DFT results

- AgBiCr2O8 in I-4, Cr vacancy, site 2d at 0 0.5 0.75, in equilibrium with the phases into which the crystal would decompose: r2SCAN with HSE06 band edges (remark: By its imaginary polar vibration the perfect crystal would distort at 0 K, and these numbers are for the undistorted form) formation energy at the VBM for charge state -5 12.00 eV, formation energy at the VBM for charge state -6 13.13 eV